Calculations on LiCa₂ScSe₄ (P2/m) with r²SCAN shifted to the HSE06 gap yield a n_∞ of 2.46, a clamped-ion dielectric permittivity ε(∞) of 6.04, an index of refraction n for 589 nm light of 2.67, a Δn(λ → ∞) of 0.115, a birefringence (λ = 589 nm) of 0.177 and a photon energy hν at the 1 per micron onset of direct absorption of 3.06 eV. With DFT-PBEsol, we obtain for ordered Mg₀.₂₅Cd₀.₂₅Zn₀.₅S (P3m1) a Debye temperature from elastic constants of 296.9 K. Calculations on TlScSe2 (R-3m) with r²SCAN+rVV10 yield an E(VB) − E(VB−1) of 0.95 eV. Calculations on the point defect V_O in moskvinite-(Y) (KNa₂YSi₆O₁₅) (site 8h at 0 0.12 0.41) with DFT-HSE06 (remark: further charges may be stable) yield an ε(+2/0) − E_v of 3.51 eV and an E_c − ε(+2/0) of 3.20 eV.